DFT results

formula; functional; W_sep [J/m²]; work of adhesion (capped at twice the metal surface energy) [J/m²]; equilibrium wetting angle θ_eq [°]; interface spacing [angstrom]
In(101) on TaN(10−10) (tungsten carbide structure); r2SCAN+rVV10; 1.24; 1.03; 0; 2.34